Sr2MgS3 (Pnma), Mg migration by the vacancy mechanism, charge: 2, path: the easiest; r2SCAN on a learned potential's paths; E_mig: 1.84 eV
MgYPd₄SnPb (C2/m, No. 12); BEEF-vdW (remark: doubtful: it includes the strain energy of another functional's geometry); ΔH_mix relative to MgYPd₄Sn₂ (R3̄m) and MgYPd₄Pb₂ (R3̄m): -2.229 meV/atom